Calculated properties

K2Co2O5 (C2/m, monoclinic) | r²SCAN+U | volume of the unit cell 265.7 Å³ | number of atoms in the cell 18
MgPbCdZnTe4 (P2/m, monoclinic) | B3PW91 | volume of the unit cell (Z = 1) 233.3 Å³ | volume per atom 29.16 Å³
Pd6Si (P4/mmm, tetragonal) | DFT-PBEsol | volume of the unit cell (Z = 1) 103.3 Å³
CdZn4S2Te3 (R3m) | DFT-HSE06 | volume of the unit cell (hexagonal axes, 30 atoms) 792.4 Å³ | volume per atom 26.41 Å³
Cu3S (Cmcm, orthorhombic) | BEEF-vdW (remark: doubtful: it relaxed to a cell whose proportions differ from the given one's by over 8%) | volume of the unit cell 229.0 Å³ | number of formula units Z 4
LiBaPt (P4/nmm, tetragonal) | r²SCAN+rVV10 | volume of the unit cell 144.4 Å³ | number of atoms in the cell 6 | volume per atom 24.07 Å³
KTiO2 (R-3m, rhombohedral) | DFT-r2SCAN | volume of the unit cell (hexagonal axes, 12 atoms) 150.8 Å³
tungsten diarsenide (I4/mmm, tetragonal) | vdW-DF-C09 | volume of the unit cell 107.9 Å³ | number of formula units Z 2
samaria (P-3m1, trigonal) | DFT-r2SCAN | volume of the unit cell 73.40 Å³ | number of atoms in the cell 5
Ti2MoCu (Fm-3m, cubic) | DFT (LDA) | volume of the unit cell 225.7 Å³ | number of atoms in the cell 16 | volume per atom 14.10 Å³
Cd2MgSeTe2 (P3m1) | PET-OMAD-S (machine-learned potential) | volume of the unit cell (Z = 2) 379.8 Å³ | volume per atom 31.65 Å³
Cs3Ca2PaS6 (C2/m, monoclinic) | r²SCAN+rVV10 | volume of the unit cell 705.4 Å³ | number of atoms in the cell 24